Simulation summary

PET-OMat-S (machine-learned potential) gives cubic AlNiFeTi [F-43m] a unit cell volume of 200.3 Å³ and a number of atoms in the cell of 16. r²SCAN predicts that Na5Fe6Ge2As4 [Cmm2] has a unit cell volume of 672.9 Å³, a number of formula units Z of 2 and a volume per atom of 19.79 Å³. r²SCAN predicts that Ca2Co17 [R-3m] has a unit cell volume (hexagonal axes) of 723.3 Å³, a number of atoms in the cell of 57 and a volume per atom of 12.69 Å³. r²SCAN predicts that NaCa3SiS3 [P-42m] has a unit cell volume of 744.3 Å³ and a number of atoms in the cell of 32. r²SCAN predicts that RbSrBeF5 [P3m1] has a unit cell volume (Z = 1) of 115.9 Å³ and a volume per atom of 14.49 Å³. r²SCAN gives SrCu3Zn2 [P6/mmm] a unit cell volume (6 atoms) of 99.72 Å³. rigid-ion Morse (force field) predicts that NiCr2SnO6 [R3] has a unit cell volume (hexagonal axes) of 314.5 Å³ and a number of formula units Z of 3. r²SCAN gives tetragonal Zn2IrMn [P4/mmm] a unit cell volume of 55.16 Å³ and a number of atoms in the cell of 4.